Simulation summary

Within r2SCAN+rVV10 shifted to the HSE06 gap, W2MoSe2S4 (No. 156) is found to have a n_∞ of 3.39, an electronic contribution to the dielectric constant of 11.5, a n at 589 nm of 4.18, a Δn(λ → ∞) of 0.750, a birefringence at 589 nm of 1.507 and a threshold energy for direct absorption of 1 per micrometer of 1.91 eV.
TiSi2(010) (Cmcm)/ScAl3(100) was studied in r2SCAN+rVV10, where its smallest cross-interface atomic separation equals 2.69 angstrom.
Rb2OsI2Br4 (No. 69) was studied in r2SCAN+rVV10, where its hole effective mass along c equals 1.2 m₀ and its hole effective mass along [010] equals 1.4 m₀.
ZnMnO3 (Pnma) was studied in r2SCAN+U, where its unsigned quadrupole coupling constant (QCC) of Mn equals 20.2 MHz and its highest zero-field quadrupole resonance frequency of the Mn nuclei equals 5.40 MHz.